DFT results

Calculations on CSnTaZr [No. 156] with PET-MAD-S 1.6 (machine-learned potential) yield a formation energy of -0.67 eV per atom. Calculations on C$_{3}$CsN$_{3}$NiS$_{3}$ [No. 14] with HSE06 yield a computed least direct gap of 3.41 eV.